Simulation summary

## Au₁₄InSn (P4/mmm)
r2SCAN meta-GGA results
density of states at the Fermi level with spin-orbit coupling: 0.29 per eV per atom

## CoFe₃Cr₂(PO₄)₆ (R3)
r2SCAN+U results
number of 3p electrons per phosphorus atom in filled states: 1.0
VBM-referenced center of mass of the occupied P 3p partial DOS: -5.21 eV
number of 2p electrons per oxygen atom in filled states: 5.1
VBM-referenced center of mass of the occupied O 2p partial DOS: -2.99 eV

## ZrO2 (Pca21), interstitial Ru
r2SCAN with HSE06 band edges results
remark: further charges may be stable
0–0 transition energy for hole capture starting from charge state 0: 3.36 eV
Franck–Condon shift for hole capture at charge 0: 0.94 eV
mean phonon energy ħω for hole capture at q = 0: 60 meV
S (Huang–Rhys, lower bound) for h⁺ capture at q = 0: 15.7
luminescence peak if a centre of charge 0 captures a hole radiatively: 2.42 eV

## Li₂B₁₀H₁₀ (lithium closo-decaborate) (P6₄22), (101̄1) surface, terminated by H (out of BH₄), with a half layer of H, B, LiH, BH₃ (out of BH₄) and B beneath
r2SCAN meta-GGA results
vertical relaxation of surface hydrogen (negative towards the centre of the slab): 0.06 Å

## CaZrP2 (R-3m), Sc substituting for Zr, 1 in 7
rev-vdW-DF2 results
average DOS within approximately ±0.4 eV of the Fermi level: 0.209 states/eV per atom

## Ag2Ga2Te3S (C2), Bi on Te's site
r2SCAN+rVV10, against HSE06's band edges results
donor ionization energy: 1.30 eV
acceptor transition level relative to the valence band maximum: 0.88 eV
depth of the deepest CTL from the closest band edge: 0.56 eV

## ScRh₂Ni (P4/mmm), on the lattice of ScRh2Pt
DFT (PBEsol) results
average DOS within approximately ±0.2 eV of the Fermi level: 1.216 states/eV per atom
average Fermi velocity: 3.041 10⁵ m/s
largest on-site spin moment: 0.000 μB
orientationally averaged unscreened plasma frequency: 5.129 eV
Drude ħω_p (ab-plane component): 5.215 eV
bare c-axis plasma frequency ω_p,c: 4.954 eV

## InN (indium nitride) (F4̄3m), electrons
r2SCAN+SOC results
remark: The undoped crystal's own electrons and holes change the coefficient by 10 μV/K or more up to 10¹⁸ per cm³ at 300 K, up to 10¹⁹ at 600 K and up to 10¹⁹ at 900 K, and the second set's often at heavier doping and lower temperature too. Those values hang on the gap, and on giving electrons and holes the same relaxation time. r2SCAN can close a real gap. HSE06 gives these bands a gap of 0.48 eV
thermopower at 300 K for a doping level of 1e+18 cm⁻³: -64 μV/K
thermopower at 300 K for a doping level of 1e+19 cm⁻³: -42 μV/K

## MgNiSnO₄ (P4₁22), (001) surface
r2SCAN meta-GGA results
surface energy: 1.4 J/m2

## Zn₆Ga₈Al (P3̄1m)
r2SCAN meta-GGA results
electronic DOS at the Fermi energy: 0.31 per eV per atom

## Sr2B2O5 (P-1)
r2SCAN shifted to the HSE06 gap results
direct absorption edge (α = 1 μm⁻¹): 6.32 eV
theoretical absorption threshold measured from the band-gap energy: 0.54 eV
direct absorption edge (α = 10 μm⁻¹): 7.54 eV
α at 589 nm (direct transitions only): 0.00 per μm
ideal solar cell efficiency η (thickness L = 0.5 μm, direct absorption): 0.0 %

## alpha-tin monosulfide, Snᵢ, in the growth that favours it most
r2SCAN+rVV10 with HSE06 band edges results
E_form (E_F at midgap): 2.51 eV